{"formula": "AlGa2GdO6", "sg": "Cm", "xc": "MACE-MPA-0 (machine-learned potential)", "unit cell volume (20 atoms) [Å³]": 245.6}
{"formula": "CdHgSe2", "sg": "R3m", "xc": "DFT-r2SCAN", "unit-cell volume (hexagonal axes) [Å³]": 700.9, "number of formula units Z": 6, "volume per atom [Å³]": 29.20}